Simulation summary

Task: estimate the r²SCAN result for B19 MoIr (space group Pmma) (at 600 K).
Answer: median speed (heat carriers along the worst direction) 1.6 km/s and median lifetime (heat carriers along the worst direction) 9.2 ps

Q: What does r²SCAN give for rubidium erbium oxide (RbErO2) (space group #166) (at 300 K)?
A: The median speed (heat carriers along the best direction) is 1.9 km/s and the median lifetime (heat carriers along the best direction) is 8.8 ps.

Task: estimate the r²SCAN result for barium strontium indium oxide (BaSr2In6O12) (space group #174) (at 300 K).
Answer: median speed (heat carriers along the worst direction) 2.1 km/s and median lifetime (heat carriers along the worst direction) 29 ps

Q: What does r²SCAN give for barium yttrium oxide (BaY2O4) (space group #62) (at 300 K)?
A: The median speed (heat carriers along the best direction) is 2.1 km/s and the median lifetime (heat carriers along the best direction) is 5.5 ps.